1. (011)-oriented O2Te surface in P2_1/c: r2SCAN (remark: perhaps lowered by a distortion) surface energy 0.44 J/m2
2. AlMn8 in I4/mmm: PBEsol energy of formation -0.04 eV/atom
3. GaNiO4Zn in C2/c, at a temperature of 300 K: r2SCAN+U lattice thermal conductivity (a) 25 W/(m K), lattice thermal conductivity (b) 24 W/(m K), lattice thermal conductivity (c) 24 W/(m K)
4. NiP in Pbca: r2SCAN+rVV10 energy of formation -0.48 eV/atom
5. GeMgN2 in I-42d, Vac_Ge: r2SCAN with HSE06 band edges unpaired electrons (charge -2) 0.00, unpaired electrons (charge -3) 1, unpaired electrons (charge -4) 0.00
6. HfOS in P2_13, Nb_Hf: HSE06 transition level above valence band (+1/0) 2.02 eV, transition level below conduction band (+1/0) 1.99 eV, transition level above valence band (0/-1) 2.58 eV, transition level below conduction band (0/-1) 1.43 eV
7. melilite-type Ca2O7Si2Zn: r2SCAN electron Frohlich coupling 2.93, electron polaron binding 164 meV, electron polaron mass 0.88 m_e, hole Frohlich coupling 8.25, mean longitudinal polar phonon 54 meV
8. CdGa4Sb4Se in R3m, at 600 K: r2SCAN+rVV10 lattice thermal conductivity 4.6 W/(m K), isotopically pure lattice thermal conductivity 4.6 W/(m K), lattice thermal conductivity in 100 nm grains 2.8 W/(m K), lattice thermal diffusivity 3.2 mm²/s, isochoric heat capacity 1.44 MJ/(m³ K), heat capacity weighted anharmonic linewidth percent of frequency 2.3
9. Na2UPu2Se6 in C2/m: HSE06 theoretical band gap 1.81 eV
10. CaK2Te4Th in P2/m: r2SCAN+rVV10 electron density of states mass 1.1 m_e, effective density of conduction states at 300 K 2.7e+19 per cm³, distance to the next conduction band 0.81 eV, hole mass 0.96 m_e, hole density of states mass 1.2 m_e, effective density of valence states at 300 K 3.2e+19 per cm³
11. Co4ScZn in F-43m, neutral Co_Zn, 24-atom cell, μ_i = μ_i(pure element): PET-OMat-S (machine-learned potential) defect formation energy 0.68 eV
12. Al2CoMnPt2Ti2 in P-4m2: r2SCAN states at the Fermi level per eV per atom of its element (Ti 3d) 0.24, states at the Fermi level per eV per atom of its element (Mn 3d) 0.10, states at the Fermi level per eV per atom of its element (Co 3d) 0.060, states at the Fermi level per eV per atom of its element (Pt 5d) 0.12, states at the Fermi level per eV per atom of its element (Al 3p) 0.070